Simulation summary

With hybrid DFT (HSE06), we obtain for RbHS (Cmcm) a unit-cell volume (12 atoms) of 321.3 Å³. Calculations on Fe₂Co₄GaAs (P4/mmm) with DFT (r2SCAN) yield a unit-cell volume of 93.12 Å³ and a number of formula units Z of 1. With DFT (r2SCAN), we obtain for Y2PdZn3 (Pmm2) a unit-cell volume of 120.1 Å³ and a number of atoms in the cell of 6. With PET-OMat-S (machine-learned potential), we obtain for Zn4TeSe3 (Pm-3m) a unit-cell volume of 166.0 Å³ and a number of formula units Z of 1. Calculations on Ni₂TiSiO₆ (R3) with r2SCAN+U yield a unit-cell volume (hexagonal axes) of 282.0 Å³, a number of atoms in the cell of 30 and a volume per atom of 9.400 Å³. With DFT (LDA), we obtain for Ca₃Mg₃In₂Ga (P6̄2m) a unit-cell volume (Z = 1) of 221.5 Å³. With DFT (PBE), we obtain for Co2B (I4/mcm) a unit-cell volume (12 atoms) of 104.5 Å³. With DFT (PBEsol), we obtain for Cd₄Sb₂S (I4/mmm) a unit-cell volume of 378.0 Å³ and a number of atoms in the cell of 14. With PET-OMat-S (machine-learned potential), we obtain for TaVMo₂P₄ (Pmm2) a unit-cell volume of 116.5 Å³ and a number of atoms in the cell of 8. With DFT (PBEsol), we obtain for NaBS₂ (R3m) a unit-cell volume (hexagonal axes, 12 atoms) of 208.5 Å³. With DFT (r2SCAN), we obtain for Mg7S5Se2 (R-3m) a unit-cell volume (hexagonal axes) of 769.0 Å³ and a number of atoms in the cell of 42. Calculations on normal spinel Mg₂SnO₄ with PBEsol+D3(BJ) yield a unit-cell volume (Z = 8) of 620.1 Å³ and a volume per atom of 11.07 Å³. Calculations on Pb₃SnHf₂O₉ (P4/mmm) with MACE-MPA-0 (machine-learned potential) yield a unit-cell volume (15 atoms) of 213.5 Å³. With DFT (r2SCAN), we obtain for PtAu₂AgIn₂ (R3m) a unit-cell volume (hexagonal axes) of 382.4 Å³ and a number of formula units Z of 3. With rVV10, we obtain for ZrTiS₄Br₄ (C2) a unit-cell volume of 511.7 Å³ and a number of atoms in the cell of 20. With DFT (r2SCAN), we obtain for Cs₃V₅O₁₄ (P31m) a unit-cell volume (22 atoms) of 382.8 Å³ and a volume per atom of 17.40 Å³.